1. orthorhombic Ta2Ag [Fmmm]: PBEsol volume of the conventional unit cell (12 atoms) 207.0 Å³
2. cubic CsPtBi [P213]: r2SCAN volume of the conventional unit cell (Z = 4) 421.1 Å³
3. monoclinic Ni2GeSi [P21]: MACE-MPA-0 (machine-learned potential) volume of the conventional unit cell 96.80 Å³, number of atoms in the cell 8
4. hcp Cu [P63/mmc]: PBE volume of the conventional unit cell 24.01 Å³, number of atoms in the cell 2
5. rhombohedral Al4V3C6 [R-3m]: PBEsol volume of the conventional unit cell (hexagonal axes) 393.4 Å³, number of atoms in the cell 39
6. AuSnSb [F-43m]: LDA volume of the conventional unit cell (12 atoms) 297.0 Å³
7. hexagonal NbAl2 [P6422]: r2SCAN volume of the conventional unit cell 151.1 Å³, number of formula units Z 3, volume per atom 16.79 Å³
8. InP3 [R-3m]: r2SCAN volume of the conventional unit cell (hexagonal axes, 24 atoms) 489.4 Å³
9. rhombohedral Ca2CuB [R3m]: SevenNet-l3i5 (machine-learned potential) volume of the conventional unit cell (hexagonal axes, 12 atoms) 275.8 Å³
10. orthorhombic NaCuFe2S4 [Pmn21]: r2SCAN volume of the conventional unit cell 323.4 Å³, number of atoms in the cell 16, volume per atom 20.21 Å³
11. TiSiO4 [P2/c]: PBEsol volume of the conventional unit cell (Z = 2) 119.0 Å³
12. hexagonal Ca3ZnAl3Ge2 [P-62m]: PBEsol volume of the conventional unit cell (9 atoms) 183.0 Å³
13. CeCoSi [P4/nmm]: PBEsol volume of the conventional unit cell 104.3 Å³, number of atoms in the cell 6, volume per atom 17.39 Å³
14. BaTiO3 [P21/m]: r2SCAN volume of the conventional unit cell 177.8 Å³, number of formula units Z 2
15. orthorhombic MnTeO3 [Pnma]: r2SCAN+U volume of the conventional unit cell 261.8 Å³, number of atoms in the cell 20, volume per atom 13.09 Å³
16. trigonal BaNbBiO6 [P312]: PET-MAD-S 1.6+D3(BJ) (machine-learned potential) volume of the conventional unit cell (Z = 1) 147.8 Å³